Calculations on CaPb2UO6 (P2_1/c, monoclinic) with r2SCAN meta-GGA yield a Pb 6s orbital occupancy per atom of 1.8, a DOS-weighted average of E − E_VBM over occupied Pb 6s states of -5.60 eV, a Pb 6p orbital occupancy per atom of 0.9, a DOS-weighted average of E − E_VBM over occupied Pb 6p states of -2.92 eV, a U 6d orbital occupancy per atom of 1.7 and a DOS-weighted average of E − E_VBM over occupied U 6d states of -3.69 eV.

Calculations on the (001) face of Pb2NbO2(SeO3)2Cl (P2_1, monoclinic) (Cl termination above Pb and O, from the bulk band edges) with r2SCAN meta-GGA yield a surface ionization potential (IP) of 7.1 eV.

With r2SCAN meta-GGA, we obtain for ScZr5 (Amm2, orthorhombic) a Sc-site Vzz of 1.66 ×10²¹ V/m², an EFG asymmetry (Sc) of 0.90, a magnitude of CQ(Sc) of 8.81 MHz and a highest pure quadrupole resonance frequency of scandium of 1.73 MHz.

With r2SCAN meta-GGA, we obtain for α-calcium fluoride a Fröhlich α (electrons) of 3.63, an electron-polaron binding energy Eb of 225 meV, an electron polaron effective mass of 1.3 m0, a hole Fröhlich coupling constant of 8.15 and an effective LO phonon energy ħω_LO of 59 meV.